Calculated properties

Within r²SCAN, CoH6MnNa2 (Fm-3m) is found to have a bulk modulus B of 67 GPa.
Within SevenNet-l3i5+D3(BJ) (machine-learned potential), O4PSc (Cmcm) is found to have a bulk modulus B of 90 GPa.